Simulation summary

We ran GGA-PBEsol on Hf₃SiO₈ (Pmmm, No. 47) and found that its unit cell volume (Z = 1) is 119.1 Å³ and its volume per atom is 9.922 Å³.
When Si₅C₂Ge₃ (R3m, No. 160) is calculated with GFN1-xTB (tight binding), the volume of the conventional unit cell (hexagonal axes) is 538.1 Å³ and the number of formula units Z is 3.
We ran GGA-PBEsol on BaSrCa₂Au₄Ag₄ (C2/m, No. 12) and found that its unit-cell volume is 578.4 Å³ and its number of formula units Z is 2.
When the Sr-Mg-Rh-Ir compound Sr₂Mg₆RhIr (Fm3̄m, No. 225) is calculated with r²SCAN, the unit cell volume (40 atoms) is 1032 Å³ and the volume per atom is 25.80 Å³.
When Mg₅HgSe₅Te (P3m1, No. 156) is calculated with PET-OMat-S (machine-learned potential), the unit cell volume is 345.3 Å³ and the number of atoms in the cell is 12.
When La₂HfN₂Se₂ (I4/mmm, No. 139) is calculated with r2SCAN+rVV10, the unit-cell volume (Z = 2) is 278.5 Å³ and the volume per atom is 19.89 Å³.
We ran revPBE on the Ta-Cu compound TaCu (R3̄m, No. 166) and found that its cell volume (hexagonal axes, Z = 3) is 95.93 Å³.
When the cesium lead oxide Cs₂PbO₃ (Cmcm, No. 63) is calculated with HSE06, the cell volume V is 544.1 Å³, the number of formula units Z is 4 and the volume per atom is 22.67 Å³.
When BaB₂S₄ (Cc, No. 9) is calculated with r2SCAN+rVV10, the unit cell volume (28 atoms) is 586.9 Å³ and the volume per atom is 20.96 Å³.
When the U-Ir-Ga compound U₂Ir₂Ga (P4/mbm, No. 127) is calculated with MACE-MPA-0 (machine-learned potential), the volume of the conventional unit cell (Z = 2) is 200.1 Å³.
We ran GGA-PBEsol on ordered Sn₀.₅Si₀.₅O₂ (I4̄, No. 82) and found that its unit cell volume is 214.4 Å³ and its number of atoms in the cell is 12.
When the magnesium mercury sulfide MgHg₂S₃ (P3m1, No. 156) is calculated with CAM-B3LYP, the cell volume V is 300.4 Å³, the number of formula units Z is 2 and the volume per atom is 25.03 Å³.
When CdZrAg (P63/mmc) is calculated with HSE06, the conventional cell volume is 119.2 Å³ and the number of formula units Z is 2.
When NiTeS (P3m1) is calculated with r2SCAN+D3(BJ), the cell volume is 55.30 Å³ and the number of atoms in the cell is 3.
We ran r²SCAN on cesium monoantimonide (F4̄3m, No. 216) and found that its conventional cell volume (Z = 4) is 671.0 Å³.
When GaAlNP (Pmc2₁, No. 26) is calculated with PET-OMAD-S (machine-learned potential), the unit cell volume is 119.9 Å³ and the number of atoms in the cell is 8.
We ran GGA-PBE on ordered NiIn₀.₅Al₀.₅ (P4/mmm, No. 123) and found that its conventional cell volume (4 atoms) is 55.96 Å³ and its volume per atom is 13.99 Å³.
We ran r²SCAN on the silver sulfide AgS₂ (Pa3̄, No. 205) and found that its volume of the unit cell (Z = 4) is 238.0 Å³ and its volume per atom is 19.83 Å³.
We ran r²SCAN on the Li-Rh-Al compound LiRhAl₂ (Fm3̄m, No. 225) and found that its volume of the conventional unit cell is 215.2 Å³, its number of formula units Z is 4 and its volume per atom is 13.45 Å³.
When ordered GaP₀.₅Sb₀.₅ (R3̄m, No. 166) is calculated with LDA, the unit cell volume (hexagonal axes, 12 atoms) is 232.8 Å³.
When the Ag-Cu-Al compound AgCuAl₂ (P6₃mc, No. 186) is calculated with MACE-MPA-0 (machine-learned potential), the unit-cell volume is 125.9 Å³, the number of formula units Z is 2 and the volume per atom is 15.73 Å³.
When the iron aluminum fluoride FeAlF₆ (R3̄, No. 148) is calculated with r²SCAN, the volume of the unit cell (hexagonal axes) is 279.4 Å³ and the number of formula units Z is 3.
When NaClF (I4/mmm, No. 139) is calculated with LDA, the volume of the conventional unit cell is 189.1 Å³ and the number of formula units Z is 4.
We ran LDA on Ga5P3AsSb (R3m) and found that its cell volume (hexagonal axes) is 652.0 Å³ and its number of formula units Z is 3.
When the W-Pd-Pt compound WPd₆Pt₂ (C2/m, No. 12) is calculated with r²SCAN, the unit cell volume is 269.1 Å³ and the number of formula units Z is 2.
We ran r2SCAN+rVV10 on the Na-Au-Bi compound Na₂AuBi (Cmme, No. 67) and found that its cell volume V is 433.0 Å³, its number of formula units Z is 4 and its volume per atom is 27.06 Å³.
We ran r²SCAN on thallium tantalum selenide (I4̄3m, No. 217) and found that its conventional cell volume is 507.4 Å³ and its number of formula units Z is 2.
When the lead tin sulfide Pb₃SnS₄ (P4/mmm, No. 123) is calculated with GGA-PBEsol, the unit cell volume (Z = 1) is 201.9 Å³ and the volume per atom is 25.24 Å³.
We ran r²SCAN on the zinc aluminum sulfide Zn₃Al₂S₆ (C2, No. 5) and found that its cell volume (22 atoms) is 447.7 Å³ and its volume per atom is 20.35 Å³.
When Sc3B5N8 (Cm) is calculated with r²SCAN, the unit cell volume is 303.3 Å³ and the number of atoms in the cell is 32.
We ran LDA on manganese tetraboride (P2₁/c, No. 14) and found that its unit-cell volume (Z = 4) is 138.2 Å³ and its volume per atom is 6.910 Å³.
When the Sc-Zn-Ga compound Sc₃ZnGa₂ (P4/mmm, No. 123) is calculated with GGA-PBEsol, the unit cell volume (Z = 1) is 108.3 Å³.